Fe2MnPt3Ni2 (Pmmm) by PET-OMat-S (machine-learned potential) (remark: not the ground state) => unit cell volume (8 atoms) 107.3 Å³
TaNb3V4O20 (Pm) by r²SCAN => unit cell volume 461.4 Å³, number of atoms in the cell 28, volume per atom 16.48 Å³
TiV2C2 (R-3m) by SevenNet-l3i5 (machine-learned potential) => unit cell volume (hexagonal axes, 15 atoms) 162.8 Å³, volume per atom 10.85 Å³
Cu2CdSnS4 (Ama2) by r²SCAN => unit cell volume 684.1 Å³, number of atoms in the cell 32
ScInAl2O6 (R3) by MACE-MPA-0+D3(BJ) (machine-learned potential) => unit cell volume (hexagonal axes) 302.0 Å³, number of atoms in the cell 30
Ti3MoAl2 (P-3m1) by EAM (force field) => unit cell volume 106.1 Å³, number of atoms in the cell 6
B3 AlAs by r²SCAN+rVV10 => unit cell volume 181.8 Å³, number of formula units Z 4
TiS2 (P4_2/mnm) by LDA => unit cell volume (Z = 2) 110.1 Å³
RhSn (C2/m) by PBEsol => unit cell volume 136.3 Å³, number of formula units Z 4, volume per atom 17.03 Å³
Ge7C (Amm2) by SOGGA => unit cell volume (16 atoms) 313.9 Å³
TaBeB (P-62m) by PBE => unit cell volume (Z = 3) 93.06 Å³, volume per atom 10.34 Å³
Li2PtBr6 (Fm-3m) by PBEsol => unit cell volume (Z = 4) 993.3 Å³
GeZnO2 (P4mm) by r²SCAN+rVV10 => unit cell volume 57.39 Å³, number of atoms in the cell 4
chalcopyrite ZnSnAs2 by optPBE-vdW => unit cell volume 427.8 Å³, number of formula units Z 4, volume per atom 26.74 Å³
C15 ZrZn2 (Fd-3m) by optB88-vdW => unit cell volume 401.8 Å³, number of atoms in the cell 24, volume per atom 16.74 Å³
LaIn3 (P6_3/mmc) by r²SCAN => unit cell volume (Z = 4) 431.7 Å³, volume per atom 26.98 Å³